According to r2SCAN, Rb2Cu(SO4)2·6H2O in No. 14 has a cell volume (62 atoms) of 680.8 Å³. At the PBE level, W13Co7Ni6 in R-3m shows a cell volume V (hexagonal axes) of 1025 Å³ and a number of formula units Z of 3. According to PBEsol, CoFe in No. 123 has a conventional cell volume (6 atoms) of 64.62 Å³ and a volume per atom of 10.77 Å³. At the PBE level, CoNiSi2 in No. 26 shows a unit-cell volume (8 atoms) of 95.69 Å³ and a volume per atom of 11.96 Å³. At the PBEsol level, Sc6GaZn in No. 38 shows a cell volume (16 atoms) of 324.9 Å³. At the PET-MAD-S 1.6 (machine-learned potential) level, La6Al3GaGe2 in No. 5 shows a unit-cell volume of 672.7 Å³ and a number of formula units Z of 2. According to vdW-DF2, ytterbium oxide bromide in No. 129 has a volume of the unit cell (Z = 2) of 128.8 Å³ and a volume per atom of 21.47 Å³. At the r2SCAN level, Ti3C2N in No. 71 shows a cell volume V (Z = 2) of 118.8 Å³ and a volume per atom of 9.900 Å³.